First-principles data

DFT-HSE06 gives a (100)-oriented tetragonal AlHg2AgS4 surface (I-42m, no. 121) (terminated by 2 S, with AgHg2Al beneath, from the bulk band edges) an E_vac − E_VBM of 7.11 eV.

DFT-r2SCAN gives monoclinic Pt5RhTi6 (C2/m, no. 12) a minimum Ti–Rh interatomic distance of 2.74 Å and a minimum Ti–Pt interatomic distance of 2.75 Å.

r²SCAN+rVV10 predicts that orthorhombic SrTeS3 (Pna2_1, no. 33) (at 300 kelvin) has a phonon thermal conductivity (κ_ph) of 0.62 W/(m·K), a phonon thermal conductivity of the isotopically pure crystal of 0.62 W/(m·K), a lattice contribution to the thermal conductivity with 100 nm grains of 0.56 W/(m·K), a thermal diffusivity due to phonons of 0.43 mm²/s, a C_V of 1.45 MJ/(m³ K) and a heat-capacity-weighted mean anharmonic linewidth relative to frequency (%) of 5.2.

DFT-r2SCAN gives Ti4Sb2N (Pbam) an EFG tensor eigenvalue V_zz for Sb of -11.5 ×10²¹ V/m², an asymmetry parameter of the electric field gradient at Sb of 0.83, an abs(C_Q) for Sb of 151 MHz, a highest Sb NQR frequency of 41.1 MHz, an EFG tensor eigenvalue V_zz for N of -2.10 ×10²¹ V/m² and an asymmetry parameter of the electric field gradient at N of 0.33.